Calculated properties

Formula & Space group & Case & Method & Remark & Result \\
\hline
Pt5SrAs2 & No. 71 & - & DFT-r2SCAN & - & mean atoms-in-molecules (AIM) charge on Sr 1.46 e; mean atoms-in-molecules (AIM) charge on Pt -0.38 e; mean atoms-in-molecules (AIM) charge on As 0.23 e \\
IrF4 (iridium(IV) fluoride) & No. 14 & - & r2SCAN+rVV10 & - & largest on-site spin moment (sphere-integrated) 0.44 μ_B; E(best non-AM order) − E(best AM order) -7.4 meV per magnetic atom \\
RhZr2Hf & No. 63 & - & DFT-r2SCAN & - & shear modulus G 38.0 GPa; modulus of elasticity 102 GPa; ν 0.35; density 9.36 g/cm^3; bulk modulus −V(∂P/∂V) 112 GPa; universal anisotropic index 0.41 \\
Magnéli phase Ti8O15(001) surface & - & top layer O, then Ti2O, from the bulk band edges & DFT-HSE06 & - & surface ionization potential 4.67 eV \\
CaSr2BN3 & No. 123 & Li at the Ca position (LiCa) & r2SCAN with HSE06 band edges & - & number of unpaired electrons in the +3 charge state 2; number of unpaired electrons in the +2 charge state 1; number of unpaired electrons in the +1 charge state 0.00; number of unpaired electrons in the -1 charge state 0.00 \\
Ga2SrSb2O7 & No. 155 & conduction-band electrons & HSE06 + spin-orbit coupling & - & Seebeck coefficient S at T = 300 K and doping concentration 1e+18 cm⁻³ -609 μV/K; Seebeck coefficient S at T = 300 K and doping concentration 1e+19 cm⁻³ -411 μV/K; Seebeck coefficient S at T = 300 K and doping concentration 1e+20 cm⁻³ -213 μV/K; Seebeck coefficient S at T = 300 K and doping concentration 1e+21 cm⁻³ -45 μV/K \\
WSc2O6 & No. 136 & O self-interstitial (O_i) & r2SCAN with HSE06 band edges & further charges may be stable & zero-phonon line energy E_ZPL for capture of an electron by the defect with charge -1 2.41 eV; relaxation energy for electron capture in charge state -1 1.72 eV; ⟨ħω⟩ (e⁻ capture, initial q = -1) 53 meV; lower bound on the Huang–Rhys factor S for electron capture in charge state -1 32.5; classical electron capture barrier ΔEb (initial charge -1) 0.07 eV \\
B1 zirconium monocarbide & - & - & DFT-r2SCAN & - & ε2^inter(3 eV) 10; ε2^inter(5 eV) 9.2 \\